First-principles data

At the r²SCAN level, La₂ScAu₂ [P4/mbm, tetragonal] shows a bulk modulus B of 67.7 GPa. According to HSE06, TlCuMnCl6 [C2] has a theoretical VBM–CBM gap of 1.24 eV. At the r²SCAN level, Zr2Ir3Ga9 [Cmcm] shows a zirconium electric field gradient (V_zz) of 0.63 ×10²¹ V/m², a Zr NQCC (absolute value) of 2.67 MHz and a highest Zr NQR frequency of 0.797 MHz. According to SOGGA, AgCuAl (001) [P2₁/m, monoclinic] (8.2 Å thick film) has a work function φ of 4.00 eV. At the r2SCAN with HSE06 band edges level, V vacancy in wolframite-type InVO4 [P2/c] (in the growth that favours it most) (remark: further charges may be stable) shows a formation energy for E_F in the middle of the band gap of 7.15 eV. According to r²SCAN, BaY₂S₄ (100) [Pnma, orthorhombic] has a valence band maximum below the vacuum level of 4.76 eV. According to r²SCAN, Rh₃Au₂In₈ [Cmmm, orthorhombic] has a plasma energy ħω_p of 4.85 eV, an rms Fermi velocity ⟨v_F²⟩^(1/2) of 7.20 ×10⁵ m/s, a ρλ of 16.3 ×10⁻¹⁶ Ω m², a minimum unscreened plasma frequency of 4.74 eV, a maximum plasma frequency of 4.93 eV and a ρλ along the most favorable axis of 15.5 ×10⁻¹⁶ Ω m². At the r2SCAN+rVV10 level, SbAs₂ [C2/m, monoclinic] shows an incompressibility of 40 GPa.